Formula  Symmetry  Method  Constant-volume heat capacity at 50 K [J/(mol K)]  Constant-volume heat capacity at 100 K [J/(mol K)]  Constant-volume heat capacity at 200 K [J/(mol K)]  Constant-volume heat capacity at 298 K [J/(mol K)]  Constant-volume heat capacity at 600 K [J/(mol K)]  Constant-volume heat capacity at 1000 K [J/(mol K)]
Sr₃NiScO₆  C2/c, monoclinic  r2SCAN+U  32  98  186  226  261  270
KV₅S₈  Cm, monoclinic  r²SCAN  55  158  273  311  339  346
Sr₅Bi₃F  I4/mcm, tetragonal  r2SCAN+rVV10  124.2  182.7  211.5  218.7  223.2  224.1
Ba2Gd(CO3)2F3  Pbcn  r²SCAN  59  140  217  252  305  329